r²SCAN predicts that tetragonal MgBeAs [P4/nmm] has a total spin moment per formula unit of 0.00 μB. r²SCAN gives tetragonal Zr2FeH5 [I4/m] a total spin moment per formula unit of 0.00 μB. r²SCAN predicts that cubic LiCuPo [F-43m] has a total spin moment per formula unit of 0.00 μB. r²SCAN+rVV10 predicts that Ca2CdBi2 [Pnma] has a total spin moment per formula unit of 0.00 μB. r²SCAN gives rhombohedral CaMn3PtO6 [R-3c] a total spin moment per formula unit of 0.00 μB. r²SCAN gives Mn5Te8 [P-3m1] a total spin moment per formula unit of 19.05 μB. vdW-DF-cx gives tetragonal HfZrCo6B [P4mm] (remark: another spin order may be lower) a total spin moment per formula unit of 2.58 μB. PBEsol gives Rb4MoS4 [P-43m] (remark: another spin order may be lower) a total spin moment per formula unit of 2.00 μB. r²SCAN predicts that orthorhombic AgBI4 [Cmcm] has a total spin moment per formula unit of 0.00 μB. r²SCAN+U gives rhombohedral U4PuO10 [R-3m] a total spin moment per formula unit of 12.0 μB. r²SCAN predicts that CH2N2 [Fdd2] has a total spin moment per formula unit of 0.00 μB. r²SCAN+rVV10 predicts that TiGeSe3 [P-1] has a total spin moment per formula unit of 0.00 μB. r²SCAN gives rhombohedral ScHfTe3 [R-3] a total spin moment per formula unit of 0.00 μB. LDA gives cubic TiPtAl2 [Fm-3m] (remark: another spin order may be lower) a total spin moment per formula unit of 1.62 μB. r²SCAN+rVV10 gives monoclinic CBi2 [Pc] a total spin moment per formula unit of 0.00 μB. r²SCAN+rVV10 gives tetragonal VCu3P2 [P4/nmm] a total spin moment per formula unit of 0.00 μB.